Computed values

Crystal & Symmetry & Case & Theory & Remark & Result \\
\hline
CuGaOS & P2$_1$/c, monoclinic & N$_\text{S}$ center, under the most favorable growth conditions for the defect & r2SCAN with HSE06 band edges & - & formation energy with Fermi level at valence band top (charge +1) 3.28 eV; formation energy with Fermi level at valence band top (charge 0) 2.84 eV; formation energy with Fermi level at valence band top (charge -1) 2.97 eV \\
Pr$_2$O$_2$Te & I4/mmm, tetragonal & Pr$_\text{i}$ center, under the most favorable growth conditions for the defect & r2SCAN with HSE06 band edges & - & formation energy with Fermi level at valence band top (charge +3) 1.04 eV; formation energy with Fermi level at valence band top (charge +2) 2.24 eV; formation energy with Fermi level at valence band top (charge +1) 3.56 eV; formation energy with Fermi level at valence band top (charge 0) 5.67 eV; formation energy with Fermi level at valence band top (charge -1) 7.90 eV; formation energy with Fermi level at valence band top (charge -2) 10.33 eV \\
RhAs$_2$ & P2$_1$/c, monoclinic & Te$_\text{As}$ center, 4e site at (0.34, 0.63, 0.13), most favorable growth conditions for the defect & r2SCAN with HSE06 band edges & further charges may be stable & formation energy with Fermi level at valence band top (charge +1) 0.04 eV; formation energy with Fermi level at valence band top (charge 0) 0.75 eV \\
LaV$_3$O$_9$ & P2$_1$/m, monoclinic & O$_\text{i}$ center, under the most favorable growth conditions for the defect & r2SCAN with HSE06 band edges & further charges may be stable & formation energy with Fermi level at valence band top (charge +2) 0.08 eV; formation energy with Fermi level at valence band top (charge +1) 1.26 eV; formation energy with Fermi level at valence band top (charge 0) 2.21 eV; formation energy with Fermi level at valence band top (charge -1) 5.18 eV; formation energy with Fermi level at valence band top (charge -2) 8.10 eV \\
BiScS3 & P21/m & Zr on Sc's site, in the growth that favours it most & r2SCAN+rVV10 with HSE06 band edges & - & formation energy with Fermi level at valence band top (charge +1) -1.09 eV; formation energy with Fermi level at valence band top (charge 0) 0.70 eV \\
kesterite-type Cu$_2$ZnSnS$_4$ & - & substitutional vanadium on the Sn site, under the most favorable growth conditions for the defect & r2SCAN with HSE06 band edges & - & formation energy with Fermi level at valence band top (charge +1) 0.64 eV; formation energy with Fermi level at valence band top (charge 0) 1.09 eV; formation energy with Fermi level at valence band top (charge -1) 1.90 eV \\
Sb$_4$(P$_2$Se$_6$)$_3$ & P2$_1$/c, monoclinic & Cl$_\text{Se}$ center, 4e site at (0.16, 0.65, 0.11), most favorable growth conditions for the defect & r2SCAN+rVV10 with HSE06 band edges & further charges may be stable & formation energy with Fermi level at valence band top (charge +1) -0.45 eV; formation energy with Fermi level at valence band top (charge -1) 2.12 eV \\
MgCd3O4 & P-43m & Li on Mg's site, in the growth that favours it most & r2SCAN with HSE06 band edges & further charges may be stable & formation energy with Fermi level at valence band top (charge 0) 1.84 eV; formation energy with Fermi level at valence band top (charge -1) 2.43 eV \\
CsKZrS$_3$ & C2/c, monoclinic & V$_\text{Zr}$ center, under the most favorable growth conditions for the defect & r2SCAN+rVV10 with HSE06 band edges & further charges may be stable & formation energy with Fermi level at valence band top (charge -2) 5.47 eV; formation energy with Fermi level at valence band top (charge -3) 8.47 eV; formation energy with Fermi level at valence band top (charge -4) 11.17 eV \\
BaSiN$_2$ & Cmce, orthorhombic & Fe$_\text{Si}$ center, under the most favorable growth conditions for the defect & r2SCAN with HSE06 band edges & - & formation energy with Fermi level at valence band top (charge 0) 1.48 eV; formation energy with Fermi level at valence band top (charge -1) 3.01 eV; formation energy with Fermi level at valence band top (charge -2) 5.99 eV; formation energy with Fermi level at valence band top (charge -3) 10.14 eV \\
CdAlSbTe & R3m, rhombohedral & V$_\text{Sb}$ center, under the most favorable growth conditions for the defect & r2SCAN+rVV10 with HSE06 band edges & further charges may be stable & formation energy with Fermi level at valence band top (charge +3) 2.11 eV; formation energy with Fermi level at valence band top (charge +2) 2.58 eV; formation energy with Fermi level at valence band top (charge +1) 2.31 eV; formation energy with Fermi level at valence band top (charge 0) 2.81 eV; formation energy with Fermi level at valence band top (charge -1) 3.47 eV; formation energy with Fermi level at valence band top (charge -2) 4.53 eV \\
La4Zr3O12 & P1 & Hf on La's site, site 1a at 0.56 0.09 0.26, in the growth that favours it most & r2SCAN with HSE06 band edges & - & formation energy with Fermi level at valence band top (charge +1) -3.81 eV; formation energy with Fermi level at valence band top (charge -1) 5.67 eV \\